First-principles data

Be2Zn3Se3Te2 [Cm] by PBEsol → volume of the conventional unit cell 442.2 Å³, number of formula units Z 2, volume per atom 22.11 Å³